| formula | symmetry | method | result |
|---|---|---|---|
| Co₇Al₂ | P3̄m1 | PET-OMat-S (machine-learned potential) | cell volume (Z = 1) 102.2 Å³; volume per atom 11.35 Å³ |
| PuCo₂Si₂ | Fmmm | DFT (PBEsol) | volume of the conventional unit cell 283.3 Å³; number of atoms in the cell 20 |